Task: estimate the GGA-PBEsol result for Nb3Co3C (Fd-3m).
Answer: cell volume V 1403 Å³, number of formula units Z 16 and volume per atom 12.53 Å³

Task: estimate the r²SCAN result for G-phase Mg6Ni16Ge7.
Answer: cell volume V 1495 Å³ and number of formula units Z 4

Q: What does DFT-LDA give for CaGa2Al2 (P4/nmm)?
A: The cell volume V is 194.1 Å³ and the number of atoms in the cell is 10.

Task: estimate the r²SCAN result for Hf3CN2 (Immm).
Answer: cell volume V 142.8 Å³, number of atoms in the cell 12 and volume per atom 11.90 Å³

Q: What does GGA-PBE give for TaNb3WC5 (R3m)?
A: The cell volume V (hexagonal axes) is 330.3 Å³ and the number of atoms in the cell is 30.

Task: estimate the vdW-DF-C09 result for Li2YBiTe4 (P2/m).
Answer: cell volume V (Z = 1) 229.3 Å³ and volume per atom 28.66 Å³

Q: What does r²SCAN give for Mg2HgGa (Fm-3m)?
A: The cell volume V (16 atoms) is 314.1 Å³.

Task: estimate the PET-OMat-S (machine-learned potential) result for cobalt monosilicide (P63/mmc).
Answer: cell volume V 49.81 Å³ and number of formula units Z 2

Q: What does SevenNet-0 (machine-learned potential) give for Cu2PtNi (P3m1)?
A: The cell volume V is 51.27 Å³ and the number of atoms in the cell is 4.

Task: estimate the PET-OMat-S (machine-learned potential) result for MnCuZn6 (P4/mmm).
Answer: cell volume V 111.4 Å³ and number of atoms in the cell 8

Q: What does HSE give for Cs2HgZnP2 (C2/m)?
A: The cell volume V (12 atoms) is 450.6 Å³.

Q: What does rigid-ion Morse (force field) give for barium stannate (Pnma) (remark: doubtful: it relaxed to a cell whose proportions differ from the given one's by over 8%)?
A: The cell volume V (20 atoms) is 362.1 Å³.

Q: What does r2SCAN+U give for TlCeSn2Br8 (P2/m)?
A: The cell volume V is 451.9 Å³, the number of formula units Z is 1 and the volume per atom is 37.66 Å³.

Q: What does r2SCAN+rVV10 give for PbZrS3 (Pnma)?
A: The cell volume V (20 atoms) is 464.0 Å³.

Q: What does r²SCAN give for PtSnSe (P213)?
A: The cell volume V (Z = 4) is 252.4 Å³.

Q: What does r²SCAN give for Sr2RhCu2 (Immm)?
A: The cell volume V is 220.6 Å³ and the number of formula units Z is 2.

Task: estimate the r²SCAN result for Cu2ZnO4 (I41/a).
Answer: cell volume V 271.7 Å³, number of atoms in the cell 28 and volume per atom 9.703 Å³

Q: What does GGA-PBEsol give for HfZrCrN3 (I4mm)?
A: The cell volume V is 130.1 Å³, the number of atoms in the cell is 12 and the volume per atom is 10.84 Å³.

Q: What does r2SCAN+D3(BJ)-ATM give for CuGaC4P2N2 (Cmm2) (remark: doubtful: it relaxed to a cell whose proportions differ from the given one's by over 8%)?
A: The cell volume V is 461.9 Å³ and the number of formula units Z is 2.

Task: estimate the GGA-PBE result for TiTaGe2 (R-3m).
Answer: cell volume V (hexagonal axes, Z = 3) 213.7 Å³

Q: What does r²SCAN give for YFe4Si2 (Pnnm)?
A: The cell volume V (Z = 2) is 199.2 Å³.

Task: estimate the r2SCAN+rVV10 result for AgCu2PO4 (P-1).
Answer: cell volume V 929.6 Å³ and number of formula units Z 10

Q: What does r²SCAN give for NaAlSi2S6 (Cc)?
A: The cell volume V is 932.0 Å³ and the number of atoms in the cell is 40.

Q: What does r²SCAN give for Pb2SnHgTe4 (P2/m)?
A: The cell volume V is 260.2 Å³, the number of formula units Z is 1 and the volume per atom is 32.53 Å³.

Task: estimate the PBE+D3(BJ) result for SnCdSeTe (R3m).
Answer: cell volume V (hexagonal axes) 391.4 Å³ and number of formula units Z 3

Q: What does PET-OMAD-S (machine-learned potential) give for Sc5RhPt4 (P4/mmm)?
A: The cell volume V is 170.6 Å³ and the number of atoms in the cell is 10.

Task: estimate the r²SCAN result for Pb2SnZnSe4 (Pm).
Answer: cell volume V 251.5 Å³ and number of atoms in the cell 8

Task: estimate the GFN1-xTB (tight binding) result for SiGe4 (R3m).
Answer: cell volume V (hexagonal axes) 715.4 Å³, number of formula units Z 6 and volume per atom 23.85 Å³

Q: What does r²SCAN give for PdGaAlO5 (Pnnm)?
A: The cell volume V (32 atoms) is 394.2 Å³.

Q: What does PET-OMat-S (machine-learned potential) give for Ag3Cu3Al2 (R-3m)?
A: The cell volume V (hexagonal axes, 24 atoms) is 354.3 Å³ and the volume per atom is 14.76 Å³.

Q: What does r²SCAN give for indium vanadate (C2/c)?
A: The cell volume V is 295.9 Å³ and the number of atoms in the cell is 24.

Task: estimate the GGA-PBEsol result for Rb4SnPtBr12 (P-3m1).
Answer: cell volume V (18 atoms) 618.3 Å³